P63/mmc Ru(0001) on P42/m La2Pd2O5(110)
functional: r2SCAN+rVV10
remark: this method failed a lab check: work of separation
work of separation (WoS): 1.89 J/m^2

Ga2Si2O7 in P21/c
functional: r2SCAN meta-GGA
remark: without LO-TO splitting
highest Γ-point phonon frequency: 1197 cm-1

TmYH2Br4 in P-6m2
functional: r2SCAN+rVV10
splitting of the top two valence bands: 0.31 eV

YTe2 in No. 129
functional: r2SCAN+rVV10
wavelength at the reflectance minimum: 570 nm
reflectivity at the bottom of the spectral dip: 26 %

Ba4Zn3Ga in Pmm2
functional: r2SCAN meta-GGA
width of the hyperbolic region: 0.00 eV
mean imaginary dielectric constant ε₂ due to interband transitions at wavelengths of 800 to 2500 nm: 25

Al3Sr3Si2SbO14 in No. 150, biaxially strained by +1.5% in the (0001) plane
functional: HSE06+BSE
lowest direct exciton binding energy: 1.046 eV
excitation energy of the lowest-lying bright excitonic state: 4.891 eV
index of refraction n at a wavelength of 589 nm accounting for electron-hole attraction: 1.788

Mn3Hg2S2Te3 in No. 160
functional: r2SCAN meta-GGA
remark: not the ground state
magnetic moment per atom: 1.50 μB per atom

SnZnCa, (001) surface slab, approximately 8 Å thick, indexed in the ordered unit cell, with La on the outermost Ca sites
functional: r2SCAN meta-GGA
theoretical E_g: 0.00 eV

(010) Zr9S surface in No. 70
functional: r2SCAN meta-GGA
electron work function: 3.42 eV

CsRbNa2S2 in P4mm
functional: r2SCAN+D3(BJ)
mean atomic volume: 28.3 A^3/atom

IrRu4Nb4 in No. 139
functional: r2SCAN meta-GGA
Nb 4d PDOS per atom integrated over occupied states: 4.1
centroid of the occupied Nb 4d PDOS (E_F = 0): -2.48 eV
Ru 4d PDOS per atom integrated over occupied states: 7.2
centroid of the occupied Ru 4d PDOS (E_F = 0): -2.58 eV
Ir 5d PDOS per atom integrated over occupied states: 7.8
centroid of the occupied Ir 5d PDOS (E_F = 0): -3.58 eV

CuAu-type BiLi
functional: r2SCAN meta-GGA
bulk modulus B: 38 GPa

UAlSr2O6 in No. 225
functional: r2SCAN+U
mean atomic volume: 13.2 A^3/atom

AuLaCaTe3 in No. 63
functional: r2SCAN+rVV10 shifted to the HSE06 gap
theoretical offset of the absorption onset above the band gap: 0.42 eV
lowest photon energy with direct absorption coefficient α_dir ≥ 10 μm⁻¹: 2.40 eV
linear absorption coefficient (direct transitions, 589 nm): 4.8 per μm
limiting efficiency of a 0.5-micrometre-thick solar cell based on the direct absorption spectrum: 22.3 %

Rh(111) deposited on LiGaO2(010)
functional: r2SCAN+rVV10
remark: this method failed a lab check: a work of adhesion's change between two substrates
interfacial cleavage energy: 1.59 J/m^2
effective work of adhesion min(W_sep, 2γ_metal): 1.59 J/m^2
θ_c: 114 degrees

GaNiRh2 in No. 225
functional: r2SCAN + spin-orbit coupling
orbital magnetic moment of rhodium with spins along the a axis: 0.024 μ_B
orbital magnetic moment of nickel with spins along the a axis: 0.072 μ_B